formula; space group; case; theory; remark; result
MgCd2O3; Cmc21; -; r²SCAN; without LO-TO splitting; highest zone-center phonon frequency 549 cm⁻¹
PdCrO2; R-3m; -; revPBE; -; bulk modulus 157 GPa
Hg2GeSiAs4; I-4; +2% uniaxial strain along [001]; PET-OMat-S (machine-learned potential); -; lowest optical phonon at the zone centre (negative if imaginary) 22.75 cm⁻¹
Sr3LaY3Te8; R-3m; -; r²SCAN+rVV10; -; volume 34 Å³ per atom
VPt3Se6Te2; P3m1; -; r²SCAN; -; computed band gap 0.0 eV
ScGa6Al; P4/mmm; -; r²SCAN; -; "interband ε2 (0.5 eV) 156; interband ε2 (0.75 eV) 128; interband ε2 (1 eV) 105; interband ε2 (1.25 eV) 78; interband ε2 (1.5 eV) 63; interband ε2 (2 eV) 34"
PaPt5Al; P4/mmm; (113) surface; r²SCAN; -; work function 4.7 eV
a-Si29.4Al3.1Sr2.1O65.5; -; -; r²SCAN+rVV10; "a learned potential made the glass; this method failed its lab check; its conductivities tend to be low"; "Allen-Feldman thermal conductivity at 300 K 0.895 W/(m K); thermal diffusivity at 300 K 0.522 mm²/s"
Hg2WO4; C2/c; at 600 K; r²SCAN+rVV10; -; "median free path (heat carriers) 8.2 nm; median speed (heat carriers) 1.8 km/s; median lifetime (heat carriers) 5.4 ps"
Tl2Cd3Te4; P-4m2; -; r²SCAN+rVV10; -; volume 34 Å³ per atom
Mg0.3125Hg0.6875Te–Cd0.8125Hg0.1875Te heterointerface on a (001) CdTe substrate; -; -; HSE06 + SOC; -; "electron barrier from the first layer into the second 0.328 eV; hole barrier from the first layer into the second 0.067 eV; computed first layer's gap 0.524 eV; computed second layer's gap 0.919 eV"
Pd2AuAl2; P4/mbm; -; r²SCAN; -; mean interband ε2 from 800 to 2500 nm 20